Calculated properties

| Crystal | Space group | Case | Theory | Remark | Result |
|---|---|---|---|---|---|
| Sn2PtFeTa2 | No. 122 | at 600 K | r2SCAN | - | median mean free path of heat-carrying phonons 36 nm; median group velocity of heat-carrying phonons 2.4 km s⁻¹; median τ of heat-carrying phonons 13 ps |
| Sn3S4 | No. 166 | - | r2SCAN+SOC | The undoped crystal's own electrons and holes change the coefficient by 10 μV/K or more up to 10²¹ per cm³ at 300 K, up to 10²¹ at 600 K and up to 10²¹ at 900 K, and the second set's often at heavier doping and lower temperature too. Those values hang on the overlap, and on giving electrons and holes the same relaxation time. r2SCAN can close a real gap. HSE06 gives these bands no gap | ni(300 K) 8.9e+20 per cm³; ni(600 K) 1e+21 per cm³; ni(900 K) 1.2e+21 per cm³ |